{"compound": "IrRuNi", "space_group": "No. 44", "method": "r2SCAN", "electric field gradient (EFG) Vzz at nickel nuclei [×10²¹ V/m²]": -1.71, "ηQ(Ni)": 0.56, "Ni quadrupolar coupling constant CQ (absolute value) [MHz]": 6.71, "highest NQR transition frequency for Ni [MHz]": 3.53, "electric field gradient (EFG) Vzz at ruthenium nuclei [×10²¹ V/m²]": -2.10, "ηQ(Ru)": 0.58}
{"compound": "L12 AgPt3", "method": "r2SCAN", "electric field gradient (EFG) Vzz at silver nuclei [×10²¹ V/m²]": 0.00}
{"compound": "HfCaO3", "space_group": "No. 127", "method": "r2SCAN", "electric field gradient (EFG) Vzz at calcium nuclei [×10²¹ V/m²]": 4.87, "ηQ(Ca)": 0.81, "Ca quadrupolar coupling constant CQ (absolute value) [MHz]": 4.80, "highest NQR transition frequency for Ca [MHz]": 0.957, "electric field gradient (EFG) Vzz at hafnium nuclei [×10²¹ V/m²]": -3.58, "ηQ(Hf)": 0.00}
{"compound": "CuCoCaGe2", "space_group": "No. 119", "method": "r2SCAN", "electric field gradient (EFG) Vzz at germanium nuclei [×10²¹ V/m²]": 7.58, "ηQ(Ge)": 0.33, "Ge quadrupolar coupling constant CQ (absolute value) [MHz]": 35.9, "highest NQR transition frequency for Ge [MHz]": 5.93}
{"compound": "VMgF6", "space_group": "No. 5", "method": "r2SCAN+U", "electric field gradient (EFG) Vzz at magnesium nuclei [×10²¹ V/m²]": 0.57, "ηQ(Mg)": 0.92, "Mg quadrupolar coupling constant CQ (absolute value) [MHz]": 2.75, "highest NQR transition frequency for Mg [MHz]": 0.736, "electric field gradient (EFG) Vzz at vanadium nuclei [×10²¹ V/m²]": 10.6, "ηQ(V)": 0.04}
{"compound": "Co3Ti4Zr2N3", "space_group": "No. 15", "method": "r2SCAN", "electric field gradient (EFG) Vzz at zirconium nuclei [×10²¹ V/m²]": 2.74, "ηQ(Zr)": 0.41, "Zr quadrupolar coupling constant CQ (absolute value) [MHz]": 11.6, "highest NQR transition frequency for Zr [MHz]": 3.39}
{"compound": "AgNi3O2F6", "space_group": "P-3m1", "method": "r2SCAN+U", "electric field gradient (EFG) Vzz at silver nuclei [×10²¹ V/m²]": -2.84, "ηQ(Ag)": 0.00, "electric field gradient (EFG) Vzz at nickel nuclei [×10²¹ V/m²]": -0.34, "ηQ(Ni)": 0.49, "Ni quadrupolar coupling constant CQ (absolute value) [MHz]": 1.34, "highest NQR transition frequency for Ni [MHz]": 0.697}
{"compound": "TcBa2KO6", "space_group": "No. 14", "method": "r2SCAN", "electric field gradient (EFG) Vzz at potassium nuclei [×10²¹ V/m²]": 0.94, "ηQ(K)": 0.54, "K quadrupolar coupling constant CQ (absolute value) [MHz]": 1.37, "highest NQR transition frequency for K [MHz]": 0.716, "electric field gradient (EFG) Vzz at barium nuclei [×10²¹ V/m²]": -6.63, "ηQ(Ba)": 0.06}